1. UHf3N4 (R-3m, no. 166): r²SCAN hull distance 12 meV atom⁻¹, atomisation energy per atom 7.31 eV per atom, N(E_F) 0.38 per eV per atom, unrenormalized Sommerfeld coefficient γ_0 7.28 mJ/(mol K²), mass per unit volume 13.98 g/cm³, formation enthalpy with spin-orbit coupling -1.843 eV per atom